DFT results

LiLu2AgMg8S12 (C2, monoclinic), temperature: 450 by r²SCAN → phonon thermal conductivity κph in the direction where it is highest, from the Boltzmann equation with r2SCAN at 450 K 1.15 W/(m·K), Tr(κL)/3 of the isotopically pure material at 450 K (BTE, r2SCAN functional) 1.13 W/(m·K), Γ_4ph/Γ_total of heat-carrying phonons at 450 K (r2SCAN, BTE) 17.0 %, phonon mean free path at 50% cumulative lattice thermal conductivity at 450 K (BTE, r2SCAN) 10.2 nm, lattice thermal conductivity κa at 450 K from r2SCAN BTE calculations 1.15 W/(m·K), r2SCAN lattice thermal conductivity κL in the b direction at 450 K from the phonon Boltzmann equation 1.15 W/(m·K)
RaBrCl (Pnma) by r²SCAN+rVV10 → nearest-neighbour bond length d(Ra–Cl) 3.17 angstrom, nearest-neighbour bond length d(Ra–Br) 3.45 angstrom
In3GaPSb3 (R3m, rhombohedral), Te-for-P substitution, substitution level 1/4 by LDA → density of states within about 0.4 eV of the Fermi energy 0.132 states/eV per atom
Cu2RhTeO6 (P-1) by r²SCAN → E above hull 109 meV atom⁻¹, cohesive energy Ec 4.06 eV per atom, mass density 6.13 g/cm^3, ΔHf (incl. SOC) -0.800 eV per atom